| Formula | Theory | Remark | Work of separation [J/m^2] |
|---|---|---|---|
| copper(111)/barium germanate (001) | r2SCAN+rVV10 | this method failed a lab check: work of separation | 0.691 |